Computed values

HfCr2 (Cmcm)
functional: r2SCAN
nearest neighbours (Cr–Cr): 2.47 Å
nearest neighbours (Hf–Cr): 2.89 Å

K2N4O12Pd (P21/c)
functional: r2SCAN
computed band gap: 2.43 eV